bismuth niobate (P2/c, #13)
functional: r²SCAN
formation energy from the elements: -2.34 eV per atom